At the r²SCAN+rVV10 with HSE06 band edges level, the ScPtSb(110)/ZnSe(110) heterojunction shows a valence-band offset (ScPtSb minus ZnSe) of 1.69 eV and a conduction-band offset (ScPtSb minus ZnSe) of 0.13 eV.

At the r²SCAN+rVV10 level, K3Ce2HfSe6 (#12) shows a size of the spin moment per cerium atom with spin-orbit interaction included of 1.09 μB and a size of the spin moment per hafnium atom with spin-orbit interaction included of 0.17 μB.

At the HSE06 level, interstitial H in Ba2TeSe2 (I4/mmm) (remark: further charges may be stable) shows an E(1+/1-) - E_VBM of 1.33 eV and an E_CBM - E(1+/1-) of 0.64 eV.

At the r2SCAN level, Sc12Ni5Bi (Immm) shows a plasma energy of 1.64 eV, a square root of the mean-square Fermi velocity of 1.62 ×10⁵ m/s, a resistivity–mean free path product (ρλ) of 33.9 ×10⁻¹⁶ Ω m², a smallest principal plasma frequency of 1.41 eV, a ħω_p (max) of 1.86 eV and a resistivity–mean free path product along the best axis of 30.5 ×10⁻¹⁶ Ω m².

According to r2SCAN, Sr2Ag(AsO4)2 (#12) has a second-order elastic constant C11 of 123 GPa, a second-order elastic constant C12 of 46.6 GPa, a second-order elastic constant C13 of 38.3 GPa, a second-order elastic constant C22 of 124 GPa, a second-order elastic constant C23 of 26.1 GPa and a second-order elastic constant C33 of 93.6 GPa.

At the r2SCAN level, MoPd8Pt2 (P-1) shows an E_f of -0.09 eV/atom.

According to HSE06, Pm3DyO6 (#148) (remark: 4f levels left out) has a computed minimum direct band gap of 5.47 eV.

According to r2SCAN, MgAu3In (Cm) has a σ_abs/V for a small spherical nanoparticle in water at λ = 400–700 nm of 13 μm²/μm³ and a σ_abs/V for a small spherical nanoparticle in water at λ = 700–1350 nm of 2.7 μm²/μm³.